Simulation summary

Mo4Cr2Zn3C3 (space group C2/c) by r2SCAN meta-GGA => on-site magnetic moment m_Cr 1.81 μ_B
Nb2Pd (space group P4/nmm), Cu substituting for Pd (CuPd), 1 out of 8 by DFT (PBEsol) => DOS within ~0.4 eV of EF 0.831 states/eV per atom
CaRh4Si3 (space group P4/mmm) by r2SCAN meta-GGA => Fermi-level density of states 0.34 per eV per atom
Ti2InGa (space group P4/mmm), neutral vacant Ti site (VTi), 32-atom supercell by DFT (PBEsol) => DOS within ~0.4 eV of EF 0.783 states/eV per atom
KAg2ReBr8 (space group P-1) by r2SCAN+rVV10 => mean Bader charge on potassium atoms 0.87 e, mean Bader charge on silver atoms 0.58 e, mean Bader charge on rhenium atoms 1.48 e, mean Bader charge on bromine atoms -0.44 e
ScZnGaAl (space group Pmmm) by r2SCAN meta-GGA => computed bandgap 0.00 eV
SiSSe (space group Cmmm) by HSE06+BSE => binding energy Eb of the lowest-energy direct exciton 0.680 eV
palladium selenate (space group C2/c), vacant Pd site (VPd) by r2SCAN with HSE06 band edges (remark: further charges may be stable) => unpaired-electron count n_unp at a net charge of -1 1, unpaired-electron count n_unp at a net charge of -2 0.00